DFT results

ordered GaP₀.₅As₀.₅ (space group #31) by DFT-r2SCAN => unit cell volume (8 atoms) 171.6 Å³
RbVN₂ (space group #122) by SevenNet-0 (machine-learned potential) (remark: doubtful) => unit cell volume (Z = 4) 288.1 Å³
W (space group #229) by PET-MAD-S 1.6 (machine-learned potential) => unit cell volume 31.88 Å³, number of atoms in the cell 2
HfTa₂WO₁₀ (space group #99) by CHGNet 0.3.0 (machine-learned potential) => cell volume 207.2 Å³, number of atoms in the cell 14, volume per atom 14.80 Å³